At the r2SCAN+U shifted to the HSE06 gap level, lithium molybdenum oxide (Li₇MoO₆) (P1) shows a long-wavelength refractive index of 1.96, a high-frequency dielectric constant of 3.86, a refractive index at a wavelength of 589 nm of 2.05, a zero-frequency electronic birefringence Δn(0) of 0.084, a 589 nm birefringence of 0.123 and a photon energy at which the direct absorption coefficient reaches 1 μm⁻¹ of 1.91 eV.